1. SrBaSi4 (space group F-43m): DFT (r2SCAN) cell volume 591.4 Å³, number of formula units Z 4, volume per atom 24.64 Å³
2. SnMg2O4 (space group C2/m): MACE-MPA-0+D3(BJ) (machine-learned potential) cell volume 160.6 Å³, number of atoms in the cell 14
3. RbLiCdTe2 (space group I-4m2): r2SCAN+rVV10 cell volume (Z = 2) 317.3 Å³
4. K6Po2Se (space group Immm): r2SCAN+rVV10 cell volume 788.0 Å³, number of formula units Z 2, volume per atom 43.78 Å³
5. Y6N (space group R-3): DFT (r2SCAN) cell volume (hexagonal axes) 595.6 Å³, number of atoms in the cell 21
6. InSbO4 (space group Cmcm): hybrid DFT (HSE06) cell volume 352.8 Å³, number of atoms in the cell 24
7. Nb3CN2 (space group C2/m): rSCAN cell volume (24 atoms) 267.0 Å³
8. BiSb3Se2Te4 (space group Cm): PET-OMAD-S+D3(BJ) (machine-learned potential) cell volume (Z = 2) 569.9 Å³
9. Ba2RbCsAsSb (space group P4mm): PET-OMat-S (machine-learned potential) cell volume (6 atoms) 299.6 Å³
10. Ag2Lu (space group P6/mmm): r2SCAN+SOC cell volume 62.35 Å³, number of formula units Z 1
11. Ir2LiGe (space group Fm-3m): DFT (r2SCAN) cell volume (Z = 4) 204.0 Å³, volume per atom 12.75 Å³
12. GaPt2Mg (space group I4/mmm): mBEEF cell volume (Z = 2) 115.9 Å³, volume per atom 14.49 Å³